We ran HSE06 hybrid DFT on ordered Y3SnTe0.5Se1.5 [C2/m] and found that its theoretical band gap Eg is 0.00 eV.
When In6SbO12 [R-3] is calculated with HSE06 hybrid DFT, the theoretical band gap Eg is 0.00 eV.
When hawleyite (CdS) (+1% uniaxial strain parallel to [001]) is calculated with HISS, the theoretical band gap Eg is 2.55 eV. In experiments on unstrained CdS (cubic, F-43m), the band gap is 2.5 eV (298 K).
When AuCuZn2 [Pmmn] is calculated with HSEsol, the theoretical band gap Eg is 0.00 eV.
We ran evGW0@r2SCAN on Hf2TiSiC4 [P3m1] (P3m1 order with 10% unlike pairs) and found that its theoretical band gap Eg is 1.19 eV.
When PbSnTi6 [P-3] (3/3 superlattice) is calculated with HSE03, the theoretical band gap Eg is 0.00 eV.
When In6AlPSb6 [Imm2] is calculated with HSE06 hybrid DFT, the theoretical band gap Eg is 0.27 eV.
When BiFO [R-3m] is calculated with HSE06 hybrid DFT, the theoretical band gap Eg is 4.40 eV. Measurements on BiFO (P4/nmm) find a band gap of 3.4 eV.